Simulation summary

Formula & Symmetry & Case & Method & Phonon frequency below which 50% of the heat is carried for a grain size of 100 nm [cm⁻¹] & Phonon frequency below which 90% of the heat is carried for a grain size of 100 nm [cm⁻¹] \\
\hline
HP-KB3O5 & C2/c & at 300 K & r2SCAN & 182 & 581 \\
Na$_{3}$Sr$_{3}$GaP$_{4}$ & P6$_{3}$mc & 300 K & r2SCAN+rVV10 & 43 & 150 \\
B$_{5}$Ba$_{3}$O$_{14}$PZn & Pmn2$_{1}$, #31 & temperature: 300 K & r2SCAN & 56 & 479 \\
Ba2HfTe2S2 & I4/mmm & at 300 K & r2SCAN+rVV10 & 57 & 148 \\
CuMgCoO$_{4}$ & Imma & 600 K & r2SCAN+U & 116 & 303 \\
BaSrMgAsP & Cmc21 & at 600 K & r2SCAN+rVV10 & 49 & 168 \\
BiScS2 & P1 & at 300 K & r2SCAN+rVV10 & 97 & 185 \\
MnO$_{6}$Ti$_{2}$Zn & R3, #146 & temperature: 600 K & r2SCAN+U & 81 & 330 \\
PdGeSeS2 & C2/m & at 300 K & r2SCAN+rVV10 & 70 & 135 \\
MgCr$_{2}$SnSe$_{6}$ & R3 & 300 K & r2SCAN & 54 & 128 \\
CuCoGaO$_{4}$ & Imma & 600 K & r2SCAN+U & 95 & 244 \\
Mg$_{30}$ZnFeO$_{32}$ & P4/mmm & 600 K & r2SCAN+U & 144 & 438 \\
Ba$_{3}$SrRu$_{2}$O$_{9}$ & P$\bar{3}$m1 & 300 K & r2SCAN & 72 & 300 \\
PrAsO$_{4}$ & I4$_{1}$/a & 600 K & r2SCAN & 84 & 233 \\
CsLuS$_{2}$ & P6$_{3}$/mmc & 600 K & r2SCAN+rVV10 & 59 & 112 \\
TiMnIrGe & F$\bar{4}$3m & 600 K & r2SCAN & 93 & 238 \\
SrLaMnTaO$_{6}$ & Pc & 600 K & r2SCAN+U & 55 & 222 \\
BiCoIrO$_{6}$ & P4$_{2}$nm & 300 K & r2SCAN+U & 77 & 172 \\
KHoW$_{2}$O$_{8}$ & C2/c & 600 K & r2SCAN & 64 & 629 \\
Ta$_{2}$Ir$_{2}$InSb & I$\bar{4}$2d & 600 K & r2SCAN & 81 & 138 \\
Sr$_{2}$Cu(PO$_{4}$)$_{2}$ & C2/m & 300 K & r2SCAN & 72 & 247 \\
CaSc$_{2}$O$_{4}$ & Cmcm & 300 K & r2SCAN & 149 & 315 \\
NbSb$_{3}$O$_{8}$ & Pc & 300 K & r2SCAN & 71 & 277 \\
PdAu$_{2}$F$_{8}$ & P2$_{1}$/c & 300 K & r2SCAN & 41 & 124 \\